Calculations on a film of Ni2Si on Si(001), with interfacial As with r2SCAN yield an interface energy E_int of 1.17 J/m².
With r2SCAN, we obtain for orthorhombic barium disilicate (at T = 600 K) a wavenumber below which vibrational modes carry 50% of the heat current of 117 1/cm and a wavenumber below which vibrational modes carry 90% of the heat current of 620 1/cm.